At the r2SCAN+rVV10 level, C17H19ClN2O3 [C2, #5] shows a hole mass (at 17° from [10−1]) of 5.5 m_e, a hole mass (at 34° from [101]) of 28 m_e and a hole mass (along b) of 35 m_e.
According to r2SCAN+rVV10, the (0001) face of Bi8Se9 [R-3m, #166] (top layer Bi, then Bi) has a work function of 4.26 eV.
At the r2SCAN+rVV10 with HSE06 band edges level, R-3 CaPtF6(01-12) on I-42m Cu2CdSnTe4(101) shows a valence offset (film less substrate) of -2.37 eV and a conduction offset (film less substrate) of 1.76 eV.
According to r2SCAN+rVV10, Cs2NaTlSb2 [Ibam] has an energy above hull of 0.0 meV/atom, a cohesive energy of 2.31 eV/atom, a density of 5.18 g/cm³ and a formation energy with spin-orbit coupling of -0.546 eV/atom.
According to HSE06 hybrid DFT, Co3O6Tl [C2/m, #12] has a theoretical least direct gap of 2.62 eV and a theoretical band gap with spin-orbit coupling of 2.48 eV.
According to r2SCAN with HSE06 band edges, an O dopant on a F site in F5LiSe [Cc, #9] (4a site (0.33, 0.48, 0.3), most favorable growth conditions for the defect) has a formation energy with Fermi level at valence band top (charge 0) of 0.81 eV and a formation energy with Fermi level at valence band top (charge -1) of 4.23 eV.
According to r2SCAN+rVV10, Sb3Sn [R-3m, #166] has a formation energy of 0.00 eV per atom.
At the PBE0 level, strontium thiogallate [Fddd, #70] shows a static dielectric constant of 8.7. Measurements on it find a static permittivity of 14 (orthorhombic).
According to r2SCAN meta-GGA, SrNi3In2 [P6/mmm] has an electrons per atom (filled shells, Ni 3d) of 9.0, a band centre from the Fermi level (filled shells, Ni 3d) of -1.50 eV, an electrons per atom (filled shells, In 5s) of 1.3, a band centre from the Fermi level (filled shells, In 5s) of -6.10 eV, an electrons per atom (filled shells, In 5p) of 2.6 and a band centre from the Fermi level (filled shells, In 5p) of -3.00 eV.
At the r2SCAN+rVV10 level, AcCeK2Se4 [P2/m, #10] shows a magnetic moment of 0.00 μB per atom.
At the r2SCAN meta-GGA level, As2NiZr2 [P63/mmc, #194] shows an absorption of a small sphere in water (400 to 700 nm) of 15 μm²/μm³ and an absorption of a small sphere in water (700 to 1350 nm) of 4.6 μm²/μm³.
According to r2SCAN meta-GGA, NaLiPbF6 [P-31c] has a bulk modulus of 35 GPa.